{"compound": "hexagonal CaY2Cu6", "space_group": "P6/mmm", "method": "r2SCAN", "unit cell volume (9 atoms) [Å³]": 166.3}
{"compound": "stannite Cu2CdSnSe4", "space_group": "I-42m", "method": "PBE", "unit cell volume (16 atoms) [Å³]": 406.1}
{"compound": "rock-salt KCl", "space_group": "Fm-3m", "method": "PBEsol", "unit cell volume (8 atoms) [Å³]": 244.0}
{"compound": "cubic MgYIr4", "space_group": "F-43m", "method": "r2SCAN", "unit cell volume (24 atoms) [Å³]": 412.4}
{"compound": "monoclinic Sn2AsPCl2", "space_group": "Pm", "method": "rVV10", "unit cell volume [Å³]": 180.7, "number of formula units Z": 1}
{"compound": "rhombohedral Cs4AsI", "space_group": "R-3m", "method": "PET-OMat-S (machine-learned potential)", "unit cell volume (hexagonal axes) [Å³]": 1108, "number of atoms in the cell": 18}
{"compound": "tetragonal BiSbV2O8", "space_group": "P422", "method": "r2SCAN", "unit cell volume [Å³]": 146.8, "number of formula units Z": 1, "volume per atom [Å³]": 12.23}
{"compound": "BaCuTeO6", "space_group": "P312", "method": "MACE-MPA-0 (machine-learned potential)", "unit cell volume (9 atoms) [Å³]": 138.0}